Formula  Symmetry  Method  Result
Ru2WZn  P4/mmm  MACE-MPA-0 (machine-learned potential)  unit cell volume 57.52 Å³; number of formula units Z 1
As2O8RbSb  P-3  r2SCANh  unit cell volume (Z = 1) 192.2 Å³